| formula | space group | case | method | remark | defect formation energy at mid-gap [eV] |
|---|---|---|---|---|---|
| Bi2ErO4Cl | P4/mmm | Sn_Bi, under the most favorable growth conditions for the defect | r2SCAN with HSE06 band edges | - | 1.20 |
| AgTmSe2 | P2_12_12_1 | Se_i, under the most favorable growth conditions for the defect | r2SCAN with HSE06 band edges | - | 0.96 |
| BiSb3Se6 | P21/m | Pb on Bi's site, in the growth that favours it most | r2SCAN+rVV10 with HSE06 band edges | - | -0.25 |
| antiperovskite BiSr3N | - | La_Sr, under the most favorable growth conditions for the defect | r2SCAN+rVV10 with HSE06 band edges | - | -0.36 |
| Cd4TeSeS2 | I-42m | N_Te, under the most favorable growth conditions for the defect | r2SCAN+rVV10 with HSE06 band edges | - | 2.90 |
| SrCaP2 | P-62m | Se on P's site, site 4h at 1/3 2/3 0.31, in the growth that favours it most | r2SCAN+rVV10 with HSE06 band edges | - | 1.45 |
| I-WCu2S4 | - | Mg_Cu, under the most favorable growth conditions for the defect | r2SCAN+rVV10 with HSE06 band edges | - | 2.28 |
| sulvanite NbCu3Te4 | - | vanadium incorporated on the Nb sublattice, under the most favorable growth conditions for the defect | r2SCAN+rVV10 with HSE06 band edges | - | 0.02 |
| ZnCu2GeTe4 | I-4 | Ge_Zn, under the most favorable growth conditions for the defect | r2SCAN+rVV10 with HSE06 band edges | further charges may be stable | 0.95 |
| 3R-MoSeS | R3m | Cr on Mo's site, in the growth that favours it most | r2SCAN+rVV10 with HSE06 band edges | - | 0.92 |
| cubic BaF2 | Fm-3m | Sc_Ba, under the most favorable growth conditions for the defect | r2SCAN with HSE06 band edges | further charges may be stable | -1.45 |
| CuPt-ordered In2AsP | R3m | Mg on In's site, site 3a at 0 0 0.5, in the growth that favours it most | r2SCAN+rVV10 with HSE06 band edges | - | 0.53 |